Computed values

compound  symmetry  theory  cell volume V (6 atoms) [Å³]
InTl2  I4/mmm  r²SCAN  173.3